We ran r2SCAN meta-GGA on BaSr2CaPd (space group P4/mmm, tetragonal) and found that its energy above the hull (EAH) is 37 meV per atom, its cohesion energy is 2.64 eV per atom, its N(E_F) is 0.65 per eV per atom, its γ_band is 7.70 mJ/(mol K²) and its ρ_calc is 3.45 g/cm^3. When a film with its surfaces parallel to the (001) planes of HfTaSi (≈7-Å-thick layer with the outermost Hf substituted by Nb, indices in the ordered crystal's lattice basis) is calculated with PBEsol+DMFT, the electronic specific heat coefficient is 4.713 mJ/(mol K²). When La2MgZn2 (space group Cmmm) is calculated with r2SCAN meta-GGA, the energy above the hull (EAH) is 33 meV per atom, the cohesion energy is 2.77 eV per atom, the N(E_F) is 0.98 per eV per atom, the γ_band is 11.55 mJ/(mol K²) and the ρ_calc is 5.43 g/cm^3. When PrHo3S6 (space group P21/m, monoclinic) is calculated with r2SCAN meta-GGA, the lattice vibrational entropy at 50 K is 34 J/(mol K), the lattice vibrational entropy at 100 K is 106 J/(mol K), the lattice vibrational entropy at 200 K is 232 J/(mol K), the lattice vibrational entropy at 298 K is 321 J/(mol K), the lattice vibrational entropy at 600 K is 488 J/(mol K) and the lattice vibrational entropy at 1000 K is 614 J/(mol K).